Within r2SCAN meta-GGA, Ca2Pt6GaB (calcium platinum gallium boride) [R-3m] is found to have an energy above the convex hull of 45 meV per atom, an E_coh per atom of 5.55 eV atom⁻¹, an electronic density of states at the Fermi level N(EF) of 0.38 per eV per atom, a Sommerfeld parameter γ from the bare DOS at EF of 8.9 mJ/(mol K²), a calculated density of 12.51 g/cm^3 and a formation energy per atom including spin-orbit coupling of -0.782 eV atom⁻¹.
Within r2SCAN meta-GGA, Ni6GaSe2 [I4mm] is found to have an energy above the convex hull of 51 meV per atom, an E_coh per atom of 4.25 eV atom⁻¹, an electronic density of states at the Fermi level N(EF) of 0.53 per eV per atom, a Sommerfeld parameter γ from the bare DOS at EF of 11.25 mJ/(mol K²) and a calculated density of 8.18 g/cm^3.
Within r2SCAN meta-GGA, TlAg2MnS4 (thallium silver manganese sulfide) [I-42m] is found to have an energy above the convex hull of 108 meV per atom, an E_coh per atom of 3.19 eV atom⁻¹, an electronic density of states at the Fermi level N(EF) of 0.25 per eV per atom, a Sommerfeld parameter γ from the bare DOS at EF of 4.72 mJ/(mol K²), a calculated density of 5.39 g/cm^3 and a formation energy per atom including spin-orbit coupling of -0.313 eV atom⁻¹.
Within r2SCAN meta-GGA, SrMg9Pd3 intermetallic [C2/m] is found to have an energy above the convex hull of 41 meV per atom, an E_coh per atom of 2.63 eV atom⁻¹, an electronic density of states at the Fermi level N(EF) of 0.42 per eV per atom, a Sommerfeld parameter γ from the bare DOS at EF of 12.7 mJ/(mol K²) and a calculated density of 3.84 g/cm^3.
Within PBEsol+DMFT, RhCuTe4 [P2/m] (-0.8% uniaxial strain along [100]) is found to have an electronic specific-heat coefficient γ of 5.154 mJ/(mol K²).
Experiment gives BeO (P63mc) a linear thermal expansion coefficient of 8.9 10⁻⁶/K (ceramic, 293 to 1273 K), a Grüneisen parameter of 1.19 (298 K), a heat capacity of 26.2 J/(mol K) (ceramic, 99.9% BeO) and a standard entropy of 3.38 cal/(mol K) (bromellite, 298 K). wurtzite BeO was studied in PET-OMAD-S (machine-learned potential), where its linear CTE α_avg (300 K) equals 4.907 10⁻⁶/K, its Grüneisen γ(300 K) equals 0.970, its Cp(300 K) equals 26.50 J/(mol K) and its entropy S at T = 298.15 K equals 14.848 J/(mol K).
Hf5Zn4Al [P4/mmm] was studied in r2SCAN meta-GGA, where its energy above the convex hull equals 55 meV per atom, its E_coh per atom equals 4.37 eV atom⁻¹, its electronic density of states at the Fermi level N(EF) equals 0.36 per eV per atom, its Sommerfeld parameter γ from the bare DOS at EF equals 8.5 mJ/(mol K²), its calculated density equals 11 g/cm^3 and its formation energy per atom including spin-orbit coupling equals -0.244 eV atom⁻¹.
Within r2SCAN meta-GGA, ZrNi2Pt [Cmcm] is found to have an energy above the convex hull of 0.0 meV per atom, an E_coh per atom of 5.88 eV atom⁻¹, an electronic density of states at the Fermi level N(EF) of 0.27 per eV per atom, a Sommerfeld parameter γ from the bare DOS at EF of 2.56 mJ/(mol K²), a calculated density of 11.93 g/cm^3 and a formation energy per atom including spin-orbit coupling of -0.702 eV atom⁻¹.